First-principles data

Ge2NiY (space group No. 63)
functional: PET-OMAD, Reuss's bound at 300 K (on a structure that the potential relaxed and DFT didn't)
Reuss bulk modulus at 300 K from a machine-learning interatomic potential: 96 GPa

GeHoPd2 (space group No. 62)
functional: a learned potential, Reuss's bound at 300 K, on a structure that the potential relaxed and DFT didn't
Reuss bulk modulus at 300 K from a machine-learning interatomic potential: 126.3 GPa

CsKMg2F6 (space group Fm-3m)
functional: a learned potential, Reuss's bound at 300 K, on a structure that the potential relaxed and DFT didn't
Reuss bulk modulus at 300 K from a machine-learning interatomic potential: 71.2 GPa

ZrMoP (space group P-62m)
functional: a learned potential, Reuss's bound at 300 K, on a structure that the potential relaxed and DFT didn't
Reuss bulk modulus at 300 K from a machine-learning interatomic potential: 205.2 GPa

ordered Mg0.4Hg0.4Cd0.2Pd (space group No. 123)
functional: a learned potential, Reuss's bound at 300 K, on a structure that the potential relaxed and DFT didn't
Reuss bulk modulus at 300 K from a machine-learning interatomic potential: 117.3 GPa

GdCo3B2 (space group P6/mmm)
functional: a learned potential, Reuss's bound at 300 K, on a structure that the potential relaxed and DFT didn't
Reuss bulk modulus at 300 K from a machine-learning interatomic potential: 190.5 GPa

AgCaSb (space group No. 186)
functional: a learned potential, Reuss's bound at 300 K, on a structure that the potential relaxed and DFT didn't
Reuss bulk modulus at 300 K from a machine-learning interatomic potential: 51.6 GPa

CdHg2Li4Pd (space group No. 139)
functional: a learned potential, Reuss's bound at 300 K, on a structure that the potential relaxed and DFT didn't
Reuss bulk modulus at 300 K from a machine-learning interatomic potential: 38 GPa

Co2GaTi (space group No. 225)
functional: a learned potential, Reuss's bound at 300 K, on a structure that the potential relaxed and DFT didn't
Reuss bulk modulus at 300 K from a machine-learning interatomic potential: 173.8 GPa

Na2Mo3As3 (space group P-6m2)
functional: a learned potential, Reuss's bound at 300 K, on a structure that the potential relaxed and DFT didn't
Reuss bulk modulus at 300 K from a machine-learning interatomic potential: 32.7 GPa

B8Co2LuMg (space group No. 38)
functional: PET-OMat, Reuss's bound at 300 K, on a structure that the potential relaxed and DFT didn't
Reuss bulk modulus at 300 K from a machine-learning interatomic potential: 192.7 GPa

Li2Ti3CuBi3 (space group P63/mcm)
functional: a learned potential, Reuss's bound at 300 K, on a structure that the potential relaxed and DFT didn't
Reuss bulk modulus at 300 K from a machine-learning interatomic potential: 67.8 GPa